First-principles data

Crystal	Space group	Theory	Result
HgAsP	Pna2$_{1}$	r²SCAN	crystallographic density D$_{x}$ 6.76 g cm⁻³; cohesive energy 2.21 eV atom⁻¹
Nb$_{2}$Ni$_{3}$P$_{4}$	P2$_{1}$/m	r²SCAN+rVV10	crystallographic density D$_{x}$ 6.47 g cm⁻³; energy relative to competing phases 41 meV atom⁻¹; cohesive energy 5.48 eV atom⁻¹; electronic DOS g(E$_{F}$) 0.54 per eV per atom